Crystal; Symmetry; Method; Result
AuNaCl2; P3m1, #156; MACE-MPA-0 (machine-learned potential); "volume of the conventional unit cell 115.4 Å³; number of formula units Z 1; volume per atom 28.85 Å³"
WYN3; R3c, #161; vdW-DF3-opt1; "volume of the conventional unit cell (hexagonal axes) 362.7 Å³; number of formula units Z 6"
Rh3RuZr4; Amm2, #38; PET-OMat-S (machine-learned potential); "volume of the conventional unit cell 290.4 Å³; number of formula units Z 2; volume per atom 18.15 Å³"
PbBa2Br3I3; P-6, #174; PET-OMAD-S (machine-learned potential); volume of the conventional unit cell (Z = 1) 307.0 Å³
HgCd2SeTe2; Imm2, #44; r²SCAN+D3(BJ); "volume of the conventional unit cell 391.2 Å³; number of atoms in the cell 12"
Nb6C5N; C2/m, #12; DFT-r2SCAN; "volume of the conventional unit cell 268.7 Å³; number of atoms in the cell 24; volume per atom 11.20 Å³"
CdCs2Ge3S8; P212121, #19; optB88-vdW; "volume of the conventional unit cell 1585 Å³; number of formula units Z 4"
Ga6Mn5; C2/m, #12; DFT-r2SCAN; "volume of the conventional unit cell 330.7 Å³; number of atoms in the cell 22; volume per atom 15.03 Å³"